| Formula | Space group | Functional | Result |
|---|---|---|---|
| Mg2NiGeO5 | Cm | r2SCAN | volume of the unit cell (Z = 2) 177.5 Å³ |
| orthorhombic MgCoIr | No. 63 | r2SCAN | volume of the unit cell 348.7 Å³; number of atoms in the cell 24 |
| hexagonal TaGe | No. 187 | MACE-MPA-0 (machine-learned potential) | volume of the unit cell (2 atoms) 33.18 Å³ |
| monoclinic Ba2Cu2STeSe | No. 8 | HSE06 | volume of the unit cell 368.9 Å³; number of formula units Z 2 |
| tetragonal TiMoRu2 | No. 123 | PBEsol | volume of the unit cell (4 atoms) 57.00 Å³; volume per atom 14.25 Å³ |
| Sc2Ni2Zn | Immm | r2SCAN | volume of the unit cell (10 atoms) 157.0 Å³ |
| trigonal Sr2AuH3 | No. 164 | HSE06 | volume of the unit cell 110.8 Å³; number of formula units Z 1; volume per atom 18.47 Å³ |
| tetragonal PdPtIn2 | No. 123 | r2SCAN | volume of the unit cell 70.24 Å³; number of formula units Z 1 |
| tetragonal Co3Pt7 | No. 123 | r2SCAN+rVV10 | volume of the unit cell (10 atoms) 139.7 Å³ |
| tetragonal KNi2As2 | No. 139 | PBEsol | volume of the unit cell 192.3 Å³; number of formula units Z 2 |
| hexagonal Zn2Mo3O8 | No. 186 | r2SCAN+U | volume of the unit cell 286.0 Å³; number of atoms in the cell 26 |
| Ca2IrSi | Amm2 | LAK | volume of the unit cell 195.9 Å³; number of formula units Z 2 |